Calculated properties

When Y2Se2S (Cmcm) is calculated with HSE06, the calculated band gap is 1.30 eV.

When VLa$_2$N$_3$ (Immm) is calculated with HSE06, the calculated band gap is 0.30 eV.

When IrRu$_3$Ti$_4$ (Pmmm) is calculated with r2SCAN, the incompressibility is 235 GPa.

When C$_{14}$H$_{12}$N$_2$S$_4$ (P2$_1$/c) is calculated with r²SCAN+rVV10, the mean atomic volume is 11.1 A^3/atom.

We ran r²SCAN+rVV10 on Tl3MnPu2Se6 (C2/m) and found that its calculated band gap is 0.00 eV.

When GeTe (Pnma) is calculated with r2SCAN, the square root of the 1D mean-square displacement of Ge at 0 K is 5.1 pm, the square root of the 1D mean-square displacement of Ge at 300 K is 14.0 pm, the square root of the 1D mean-square displacement of Te at 0 K is 4.3 pm and the square root of the 1D mean-square displacement of Te at 300 K is 13.0 pm.

We ran PBEsol+DMFT on TaCoO3 (R-3) (constrained to the CoVO3 lattice) and found that its long-time d-shell moment in the paramagnet (maximum over sites) is 1.846 Bohr magnetons and its largest instantaneous d-shell magnetic moment is 1.927 Bohr magnetons.

When V3IrRh (I4mm) is calculated with PBEsol, the mean atomic volume is 13.4 A^3/atom.